formula; symmetry; method; result
cubic HfZr3O; Pm-3m; r²SCAN; "lowest optical phonon frequency at Γ (imaginary shown as negative) 136.2 cm-1; α_V/3 (300 K) 6.718 ppm/K; mode-averaged Grüneisen parameter at T = 300 K 1.344; constant-pressure heat capacity at 300 K 116.15 J/(mol K); entropy at 298.15 K 159.40 J/(mol K)"
hexagonal MgYCu2; P6_3/mmc; r²SCAN; "lowest optical phonon frequency at Γ (imaginary shown as negative) 83.37 cm-1; α_V/3 (300 K) 15.01 ppm/K; mode-averaged Grüneisen parameter at T = 300 K 1.588; constant-pressure heat capacity at 300 K 99.00 J/(mol K); entropy at 298.15 K 146.96 J/(mol K)"
In2Ga2AlP5; I-4m2; PET-OMAD-S (machine-learned potential); "lowest optical phonon frequency at Γ (imaginary shown as negative) 53.89 cm-1; α_V/3 (300 K) 3.299 ppm/K; mode-averaged Grüneisen parameter at T = 300 K 0.439; constant-pressure heat capacity at 300 K 220.7 J/(mol K); entropy at 298.15 K 292.4 J/(mol K)"
tetragonal WSi; P4/nmm; GGA-PBEsol; "lowest optical phonon frequency at Γ (imaginary shown as negative) 171.2 cm-1; α_V/3 (300 K) 5.706 ppm/K; linear thermal expansivity normal to the c-axis at 300 K 5.500 ppm/K; c-axis coefficient of thermal expansion (CTE) at 300 K 6.117 ppm/K; mode-averaged Grüneisen parameter at T = 300 K 1.661; constant-pressure heat capacity at 300 K 44.58 J/(mol K)"